DFT results

Au$_{2}$CdZn$_{3}$AlGaS$_{8}$ (P1, triclinic) / MACE-MPA-0 (machine-learned potential) / bulk modulus 47 GPa
SrTeO3·H2O (P21/c) / r2SCAN+rVV10 / bulk modulus 43 GPa
As$_{8}$Te$_{3}$ (R$\bar{3}$m, rhombohedral) / DFT-r2SCAN / bulk modulus 31 GPa
Rh$_{6}$In$_{3}$Sn$_{2}$B$_{2}$ (P$\bar{6}$2m, hexagonal) / DFT-r2SCAN / bulk modulus 160 GPa